First-principles data

Formula	Space group	Functional	Volume [Å3/atom]
Ba2 Mn1 O6 Pd1	R-3m, #166	r²SCAN+U	13.4